Cu2GeSiAs4 (space group I-4) / r2SCAN meta-GGA / stiffness matrix element C11 91.8 GPa / stiffness matrix element C12 78.7 GPa / stiffness matrix element C13 66.7 GPa / stiffness matrix element C33 104 GPa / stiffness matrix element C44 23.8 GPa / stiffness matrix element C66 42.5 GPa
ZrMn3Rh4 (space group Im-3m) / r2SCAN meta-GGA / stiffness matrix element C11 269 GPa / stiffness matrix element C12 134 GPa / stiffness matrix element C44 94.3 GPa
Sc4ZrN5 (space group Immm) / r2SCAN meta-GGA / stiffness matrix element C44 177 GPa / stiffness matrix element C55 168 GPa / stiffness matrix element C66 177 GPa
YCrF5 (space group P21/c) / r²SCAN+U / stiffness matrix element C46 -1.6 GPa
SmRhGe (space group Pnma) / r2SCAN meta-GGA / stiffness matrix element C44 72.7 GPa / stiffness matrix element C55 47.1 GPa / stiffness matrix element C66 57.8 GPa
C18H8B2N4O4 (space group P-1) / r²SCAN+rVV10 / stiffness matrix element C11 19.3 GPa / stiffness matrix element C12 9.2 GPa / stiffness matrix element C13 9.2 GPa / stiffness matrix element C22 23.3 GPa / stiffness matrix element C23 11.7 GPa / stiffness matrix element C33 21.9 GPa
MgCdSe2 (space group Pmc21) / r²SCAN+rVV10 and r²SCAN / stiffness matrix element C11 74.1 GPa / stiffness matrix element C12 44.6 GPa / stiffness matrix element C13 38.2 GPa / stiffness matrix element C22 72.7 GPa / stiffness matrix element C23 37.9 GPa / stiffness matrix element C33 81.7 GPa
SrPO3F (space group P21/c) / r2SCAN meta-GGA / stiffness matrix element C46 -9.5 GPa
CeRh2P2 (space group P4/nmm) / r2SCAN meta-GGA / stiffness matrix element C11 251 GPa / stiffness matrix element C12 106 GPa / stiffness matrix element C13 118 GPa / stiffness matrix element C33 271 GPa / stiffness matrix element C44 85.9 GPa / stiffness matrix element C66 49.3 GPa
Y2RuIn8 (space group P4/mmm) / r2SCAN meta-GGA / stiffness matrix element C11 129 GPa / stiffness matrix element C12 37.3 GPa / stiffness matrix element C13 47.0 GPa / stiffness matrix element C33 122 GPa / stiffness matrix element C44 38.6 GPa / stiffness matrix element C66 35.7 GPa
MnCr2O8 (space group P-3) / r²SCAN+U+rVV10 / stiffness matrix element C15 -1.8 GPa
Cu4S2Cl5 (space group P-1) / r2SCAN meta-GGA / stiffness matrix element C11 48.7 GPa / stiffness matrix element C12 21.6 GPa / stiffness matrix element C13 14.0 GPa / stiffness matrix element C22 71.3 GPa / stiffness matrix element C23 19.5 GPa / stiffness matrix element C33 62.8 GPa
MgZr6N (space group P-1) / r2SCAN meta-GGA / stiffness matrix element C44 43.7 GPa / stiffness matrix element C55 28.9 GPa / stiffness matrix element C66 37.2 GPa / stiffness matrix element C14 4.0 GPa / stiffness matrix element C15 -4.3 GPa / stiffness matrix element C16 4.8 GPa
NiSbF (space group Pmn21) / r2SCAN meta-GGA / stiffness matrix element C11 91.6 GPa / stiffness matrix element C12 43.9 GPa / stiffness matrix element C13 45.4 GPa / stiffness matrix element C22 106 GPa / stiffness matrix element C23 42.8 GPa / stiffness matrix element C33 69.8 GPa
Nb2PtSe6 (space group C2/m) / r²SCAN+rVV10 / stiffness matrix element C46 -4.8 GPa
V2CrGa (space group Ama2) / r2SCAN meta-GGA / stiffness matrix element C44 96.8 GPa / stiffness matrix element C55 69.2 GPa / stiffness matrix element C66 91.1 GPa